PdPt2F9 (C2) / r2SCAN and PBEsol+U / 44 component of the elastic stiffness tensor in Voigt notation: 6.8 GPa / 55 component of the elastic stiffness tensor in Voigt notation: 42.6 GPa / 66 component of the elastic stiffness tensor in Voigt notation: 16.2 GPa / 15 component of the elastic stiffness tensor in Voigt notation: 22.4 GPa / 25 component of the elastic stiffness tensor in Voigt notation: -8.3 GPa / 35 component of the elastic stiffness tensor in Voigt notation: 9.0 GPa
monoclinic La$_{13}$Gd$_{3}$O$_{24}$ (C2) / DFT-r2SCAN / 46 component of the elastic stiffness tensor in Voigt notation: 0.5 GPa
rhombohedral MgMn$_{2}$(BO$_{3}$)$_{2}$ (R3) / r2SCAN+U / 11 component of the elastic stiffness tensor in Voigt notation: 293 GPa / 12 component of the elastic stiffness tensor in Voigt notation: 117 GPa / 13 component of the elastic stiffness tensor in Voigt notation: 64.4 GPa / 33 component of the elastic stiffness tensor in Voigt notation: 181 GPa / 44 component of the elastic stiffness tensor in Voigt notation: 36.3 GPa / 14 component of the elastic stiffness tensor in Voigt notation: -21.9 GPa
monoclinic Ba$_{2}$Te$_{3}$O$_{8}$ (C2/c) / r2SCAN+rVV10 / 44 component of the elastic stiffness tensor in Voigt notation: 4.8 GPa / 55 component of the elastic stiffness tensor in Voigt notation: 9.6 GPa / 66 component of the elastic stiffness tensor in Voigt notation: 5.1 GPa / 15 component of the elastic stiffness tensor in Voigt notation: 2.3 GPa / 25 component of the elastic stiffness tensor in Voigt notation: -0.7 GPa / 35 component of the elastic stiffness tensor in Voigt notation: -4.2 GPa
monoclinic Na$_{2}$In$_{2}$SiS$_{6}$ (Cc) / DFT-r2SCAN / 46 component of the elastic stiffness tensor in Voigt notation: 0.4 GPa
Ir3ZnGa2 (P4/mmm) / DFT-r2SCAN / 11 component of the elastic stiffness tensor in Voigt notation: 376 GPa / 12 component of the elastic stiffness tensor in Voigt notation: 182 GPa / 13 component of the elastic stiffness tensor in Voigt notation: 179 GPa / 33 component of the elastic stiffness tensor in Voigt notation: 367 GPa / 44 component of the elastic stiffness tensor in Voigt notation: 108 GPa / 66 component of the elastic stiffness tensor in Voigt notation: 112 GPa
La4Sb2AsN2 (C2/m) / r2SCAN+rVV10 / 44 component of the elastic stiffness tensor in Voigt notation: 34.0 GPa / 55 component of the elastic stiffness tensor in Voigt notation: 13.9 GPa / 66 component of the elastic stiffness tensor in Voigt notation: 34.7 GPa / 15 component of the elastic stiffness tensor in Voigt notation: 6.6 GPa / 25 component of the elastic stiffness tensor in Voigt notation: -0.3 GPa / 35 component of the elastic stiffness tensor in Voigt notation: 3.3 GPa
tetragonal DyCoC (P4$_{2}$/mmc) / DFT-r2SCAN / 11 component of the elastic stiffness tensor in Voigt notation: 343 GPa / 12 component of the elastic stiffness tensor in Voigt notation: 42.0 GPa / 13 component of the elastic stiffness tensor in Voigt notation: 69.7 GPa / 33 component of the elastic stiffness tensor in Voigt notation: 219 GPa / 44 component of the elastic stiffness tensor in Voigt notation: 51.4 GPa / 66 component of the elastic stiffness tensor in Voigt notation: 36.7 GPa
tetragonal NiIr$_{4}$Ga$_{5}$ (P4/mmm) / DFT-r2SCAN / 11 component of the elastic stiffness tensor in Voigt notation: 330 GPa / 12 component of the elastic stiffness tensor in Voigt notation: 151 GPa / 13 component of the elastic stiffness tensor in Voigt notation: 220 GPa / 33 component of the elastic stiffness tensor in Voigt notation: 232 GPa / 44 component of the elastic stiffness tensor in Voigt notation: 80.1 GPa / 66 component of the elastic stiffness tensor in Voigt notation: 76.1 GPa
rhombohedral Nb$_{3}$Mo$_{3}$SnGe (R3) / DFT-r2SCAN / 11 component of the elastic stiffness tensor in Voigt notation: 348 GPa / 12 component of the elastic stiffness tensor in Voigt notation: 135 GPa / 13 component of the elastic stiffness tensor in Voigt notation: 147 GPa / 33 component of the elastic stiffness tensor in Voigt notation: 332 GPa / 44 component of the elastic stiffness tensor in Voigt notation: 119 GPa / 14 component of the elastic stiffness tensor in Voigt notation: 19.7 GPa
monoclinic KCN (Cc) / DFT-r2SCAN / 11 component of the elastic stiffness tensor in Voigt notation: 23.1 GPa / 12 component of the elastic stiffness tensor in Voigt notation: 11.0 GPa / 13 component of the elastic stiffness tensor in Voigt notation: 10.3 GPa / 22 component of the elastic stiffness tensor in Voigt notation: 23.8 GPa / 23 component of the elastic stiffness tensor in Voigt notation: 20.8 GPa / 33 component of the elastic stiffness tensor in Voigt notation: 21.4 GPa
orthorhombic Sc$_{4}$TaN$_{5}$ (Immm) / DFT-r2SCAN / 44 component of the elastic stiffness tensor in Voigt notation: 183 GPa / 55 component of the elastic stiffness tensor in Voigt notation: 190 GPa / 66 component of the elastic stiffness tensor in Voigt notation: 178 GPa
monoclinic Ca$_{2}$ZnAl$_{2}$ (C2/m) / DFT-r2SCAN / 44 component of the elastic stiffness tensor in Voigt notation: 37.7 GPa / 55 component of the elastic stiffness tensor in Voigt notation: 26.7 GPa / 66 component of the elastic stiffness tensor in Voigt notation: 27.3 GPa / 15 component of the elastic stiffness tensor in Voigt notation: -2.1 GPa / 25 component of the elastic stiffness tensor in Voigt notation: 3.0 GPa / 35 component of the elastic stiffness tensor in Voigt notation: 2.3 GPa
HfZrZn2In (Amm2) / DFT-r2SCAN / 44 component of the elastic stiffness tensor in Voigt notation: 86.3 GPa / 55 component of the elastic stiffness tensor in Voigt notation: 71.4 GPa / 66 component of the elastic stiffness tensor in Voigt notation: 89.6 GPa
monoclinic Li$_{2}$MoO$_{3}$(TeO$_{3}$) (P2$_{1}$/c) / DFT-r2SCAN / 11 component of the elastic stiffness tensor in Voigt notation: 132 GPa / 12 component of the elastic stiffness tensor in Voigt notation: 35.8 GPa / 13 component of the elastic stiffness tensor in Voigt notation: 30.1 GPa / 22 component of the elastic stiffness tensor in Voigt notation: 67.5 GPa / 23 component of the elastic stiffness tensor in Voigt notation: 41.7 GPa / 33 component of the elastic stiffness tensor in Voigt notation: 86.5 GPa
orthorhombic La$_{3}$Au$_{2}$N (Cmcm) / DFT-r2SCAN / 11 component of the elastic stiffness tensor in Voigt notation: 110 GPa / 12 component of the elastic stiffness tensor in Voigt notation: 60.2 GPa / 13 component of the elastic stiffness tensor in Voigt notation: 44.7 GPa / 22 component of the elastic stiffness tensor in Voigt notation: 105 GPa / 23 component of the elastic stiffness tensor in Voigt notation: 46.9 GPa / 33 component of the elastic stiffness tensor in Voigt notation: 86.0 GPa
monoclinic Zr$_{6}$TiIn$_{5}$ (P2/m) / DFT-r2SCAN / 11 component of the elastic stiffness tensor in Voigt notation: 184 GPa / 12 component of the elastic stiffness tensor in Voigt notation: 77.8 GPa / 13 component of the elastic stiffness tensor in Voigt notation: 38.4 GPa / 22 component of the elastic stiffness tensor in Voigt notation: 153 GPa / 23 component of the elastic stiffness tensor in Voigt notation: 69.8 GPa / 33 component of the elastic stiffness tensor in Voigt notation: 192 GPa
triclinic K$_{2}$Mg(H$_{2}$P$_{2}$O$_{7}$)$_{2}$·2H$_{2}$O (P$\bar{1}$) / DFT-r2SCAN / 44 component of the elastic stiffness tensor in Voigt notation: 12.3 GPa / 55 component of the elastic stiffness tensor in Voigt notation: 8.3 GPa / 66 component of the elastic stiffness tensor in Voigt notation: 9.6 GPa / 14 component of the elastic stiffness tensor in Voigt notation: 0.4 GPa / 15 component of the elastic stiffness tensor in Voigt notation: 3.4 GPa / 16 component of the elastic stiffness tensor in Voigt notation: 5.9 GPa
Ba2PCl (R-3m) / r2SCAN+rVV10 / 11 component of the elastic stiffness tensor in Voigt notation: 62.8 GPa / 12 component of the elastic stiffness tensor in Voigt notation: 19.7 GPa / 13 component of the elastic stiffness tensor in Voigt notation: 22.6 GPa / 33 component of the elastic stiffness tensor in Voigt notation: 38.7 GPa / 44 component of the elastic stiffness tensor in Voigt notation: 21.9 GPa / 14 component of the elastic stiffness tensor in Voigt notation: 6.3 GPa
ilmenite-type LiAsO$_{3}$ / DFT-r2SCAN / 15 component of the elastic stiffness tensor in Voigt notation: -2.4 GPa
BaMg7Al5 (Imm2) / DFT-r2SCAN / 11 component of the elastic stiffness tensor in Voigt notation: 94.6 GPa / 12 component of the elastic stiffness tensor in Voigt notation: 28.2 GPa / 13 component of the elastic stiffness tensor in Voigt notation: 25.9 GPa / 22 component of the elastic stiffness tensor in Voigt notation: 97.4 GPa / 23 component of the elastic stiffness tensor in Voigt notation: 17.3 GPa / 33 component of the elastic stiffness tensor in Voigt notation: 103 GPa
MgTa5Ir6 (Immm) / DFT-r2SCAN / 44 component of the elastic stiffness tensor in Voigt notation: 163 GPa / 55 component of the elastic stiffness tensor in Voigt notation: 169 GPa / 66 component of the elastic stiffness tensor in Voigt notation: 132 GPa
triclinic ordered Rb$_{3.5}$Na$_{0.5}$ZnO$_{3}$ (P$\bar{1}$) / DFT-r2SCAN / 24 component of the elastic stiffness tensor in Voigt notation: -1.0 GPa / 25 component of the elastic stiffness tensor in Voigt notation: -1.2 GPa / 26 component of the elastic stiffness tensor in Voigt notation: -5.5 GPa / 34 component of the elastic stiffness tensor in Voigt notation: 0.6 GPa / 35 component of the elastic stiffness tensor in Voigt notation: 2.8 GPa / 36 component of the elastic stiffness tensor in Voigt notation: -4.0 GPa
Ba2GeSi3O10 (P21) / DFT-r2SCAN / 44 component of the elastic stiffness tensor in Voigt notation: 34.3 GPa / 55 component of the elastic stiffness tensor in Voigt notation: 33.1 GPa / 66 component of the elastic stiffness tensor in Voigt notation: 30.1 GPa / 15 component of the elastic stiffness tensor in Voigt notation: -0.4 GPa / 25 component of the elastic stiffness tensor in Voigt notation: -0.4 GPa / 35 component of the elastic stiffness tensor in Voigt notation: -2.0 GPa